We ran DFT-r2SCAN on La₃Ni (space group Pnma) and found that its shear modulus is 12 GPa and its Young's modulus is 31 GPa.
We ran DFT-r2SCAN on Ir₂O₂F₃ (space group C2/c) and found that its shear modulus is 54.4 GPa, its Young's modulus is 145 GPa, its Poisson ratio is 0.33, its density is 9.91 g/cm³, its hydrostatic bulk modulus is 143 GPa and its universal anisotropy index is 1.9.
When Fe₅Ni₄ (space group I4/mmm) is calculated with DFT-r2SCAN, the shear modulus is 60.5 GPa, the Young's modulus is 164 GPa, the Poisson ratio is 0.36, the density is 8.38 g/cm³, the hydrostatic bulk modulus is 191 GPa and the universal anisotropy index is 2.9.
When DyRu₄B₄ (space group I4₁/acd) is calculated with DFT-r2SCAN, the shear modulus is 116 GPa, the Young's modulus is 303 GPa, the Poisson ratio is 0.31, the density is 9.77 g/cm³, the hydrostatic bulk modulus is 259 GPa and the universal anisotropy index is 0.07.
In experiments on CdTe (F-43m), the shear modulus is 14.2 GPa. In experiments on CdTe (zincblende, F-43m), the Young's modulus is 37 GPa. When hexagonal CdTe is calculated with r²SCAN+rVV10, the shear modulus is 13 GPa and the Young's modulus is 36 GPa.
In experiments on CaZrSi2O7 (C2), the density is 3.624 g/cm³ (gittinsite, calculated from cell, X-ray). When gittinsite (CaZrSi₂O₇) is calculated with DFT-r2SCAN, the shear modulus is 65.9 GPa, the Young's modulus is 172 GPa, the Poisson ratio is 0.31, the density is 3.64 g/cm³, the hydrostatic bulk modulus is 145 GPa and the universal anisotropy index is 0.97.
When MnAl₃ (space group I4/mmm) is calculated with DFT-r2SCAN, the shear modulus is 73 GPa and the Young's modulus is 168 GPa.
We ran r²SCAN+U on BaZnV₂O₇ (space group P2₁/c) and found that its shear modulus is 22 GPa and its Young's modulus is 59 GPa.
When RuSi₂ (space group Cmce) is calculated with DFT-r2SCAN, the shear modulus is 123 GPa, the Young's modulus is 306 GPa, the Poisson ratio is 0.25, the density is 6.25 g/cm³, the hydrostatic bulk modulus is 200 GPa and the universal anisotropy index is 0.07.
We ran DFT-r2SCAN on Pd₂Pt₃Cu (space group P3̄m1) and found that its shear modulus is 61.9 GPa, its Young's modulus is 169 GPa, its Poisson ratio is 0.37, its density is 16.3 g/cm³ and its hydrostatic bulk modulus is 216 GPa.
When Sc₅PtGa₄ (space group P4/mmm) is calculated with DFT-r2SCAN, the shear modulus is 41.7 GPa, the Young's modulus is 109 GPa, the Poisson ratio is 0.31, the density is 6.29 g/cm³, the hydrostatic bulk modulus is 93.6 GPa and the universal anisotropy index is 2.3.
When Cu₂AgSnP₇ (space group P2₁/m) is calculated with DFT-r2SCAN, the shear modulus is 48 GPa and the Young's modulus is 118 GPa.
When C₁₂H₂₀Si₂ (space group C222₁) is calculated with r²SCAN+rVV10, the shear modulus is 4.0 GPa, the Young's modulus is 10.5 GPa, the Poisson ratio is 0.32, the density is 1.15 g/cm³, the hydrostatic bulk modulus is 9.2 GPa and the universal anisotropy index is 2.8.
We ran DFT-r2SCAN on Y₂Mn₂B₂C (space group C2/m) and found that its shear modulus is 75.4 GPa, its Young's modulus is 188 GPa, its Poisson ratio is 0.25, its density is 5.51 g/cm³, its hydrostatic bulk modulus is 126 GPa and its universal anisotropy index is 0.41.
When Y₂Te₄SO₁₄ (space group P1̄) is calculated with DFT-r2SCAN, the shear modulus is 27.7 GPa, the Young's modulus is 70.9 GPa, the Poisson ratio is 0.28, the density is 5.17 g/cm³, the hydrostatic bulk modulus is 50.2 GPa and the universal anisotropy index is 1.3.
When Na₃FeSe₃ (space group P2₁/c) is calculated with DFT-r2SCAN, the shear modulus is 11.6 GPa, the Young's modulus is 30.2 GPa, the Poisson ratio is 0.30, the density is 3.48 g/cm³, the hydrostatic bulk modulus is 24.5 GPa and the universal anisotropy index is 0.45.